With r²SCAN+rVV10 with HSE06 band edges, we obtain for Fm-3m YP(100) on Cmcm Ta3N5(001) (remark: this method failed a lab check: a barrier's change between two metals on one substrate) an E_c − E_F at the interface of 0.66 eV and an E_F − E_v at the interface of 1.58 eV. With r²SCAN with HSE06 band edges, we obtain for Hf2Cu on GaSb(001) (remark: this method failed its lab check) an E_c − E_F at the interface of 0.35 eV and an E_F − E_v at the interface of 0.18 eV. With r²SCAN+rVV10 with HSE06 band edges, we obtain for P6/mmm YCo5(10-10) on Fd-3m Si(100) (remark: this method failed a lab check: a barrier's change between two metals on one substrate) an E_c − E_F at the interface of 0.598 eV and an E_F − E_v at the interface of 0.518 eV. Calculations on YSi2(001) [I4_1/amd] on top of CdS(10-10) [P6_3mc] with r²SCAN+rVV10 with HSE06 band edges (remark: this method failed a lab check: a barrier's change between two metals on one substrate) yield an E_c − E_F at the interface of 0.71 eV and an E_F − E_v at the interface of 1.48 eV. With r²SCAN with HSE06 band edges, we obtain for Ti3SiC2 on c-BN(110) (remark: this method failed its lab check) an E_c − E_F at the interface of 3.35 eV and an E_F − E_v at the interface of 2.43 eV. With r²SCAN with HSE06 band edges, we obtain for the VNi2/Si(110) interface (remark: this method failed its lab check) an E_c − E_F at the interface of 0.54 eV and an E_F − E_v at the interface of 0.58 eV. Calculations on TiAl3(101) [I4/mmm] on top of K2Te(111) [Fm-3m] with r²SCAN+rVV10 with HSE06 band edges (remark: this method failed a lab check: a barrier's change between two metals on one substrate) yield an E_c − E_F at the interface of 0.78 eV and an E_F − E_v at the interface of 2.01 eV. Calculations on the YCo2/ZnO(0001) interface with r²SCAN with HSE06 band edges (remark: this method failed its lab check) yield an E_c − E_F at the interface of 0.12 eV and an E_F − E_v at the interface of 2.38 eV. With r²SCAN with hybrid band edges, we obtain for a-Ga0.6Si0.4O1.7 deposited on GaN (remark: a learned potential made the glass; this method failed a lab check: barrier for electrons) a CBO (insulator minus the semiconductor) of 1.624 eV. Calculations on NiSi2 on Si(111), with segregated Be with r²SCAN with HSE06 band edges (remark: this method failed its lab check) yield an E_c − E_F at the interface of 0.73 eV and an E_F − E_v at the interface of 0.39 eV. With r²SCAN with hybrid band edges, we obtain for a-Y2O3 deposited on SiGe3 (remark: a learned potential made the glass; this method failed its lab check) a CBO (insulator minus the semiconductor) of 2.271 eV and a VBO (barrier for holes from the semiconductor into the insulator) of 2.374 eV. With r²SCAN with HSE06 band edges, we obtain for the ScCu2Ga/O-terminated diamond(001) interface (remark: this method failed its lab check) an E_c − E_F at the interface of 3.10 eV and an E_F − E_v at the interface of 2.20 eV.